## Mg3In2Ga2 (P-1)
r2SCAN results
volume per atom: 21.6 Å³/atom

## trigonal ordered Cd$_{0.5}$Zn$_{0.5}$Te (P3m1), self-trapped hole (STH)
r2SCAN+rVV10 results
remark: no self-trapped carrier was found
polaron binding energy: 0.00 eV

## hexagonal intermetallic Lu$_{3}$RuGa$_{2}$Zn$_{3}$ (P$\bar{6}$2m)
r2SCAN results
E$_{form}$: -0.47 eV per atom

## tetragonal BiCu$_{2}$AlSe$_{4}$ (bismuth copper aluminum selenide) (I$\bar{4}$2m)
r2SCAN and r2SCAN+rVV10 results
maximum Pockels coefficient r$_{max}$: 3.05 pm/V
max. electro-optic FOM (n³r): 88.9 pm/V
maximum electro-optic figure of merit n³r/ε (ε along the field): 6.13 pm/V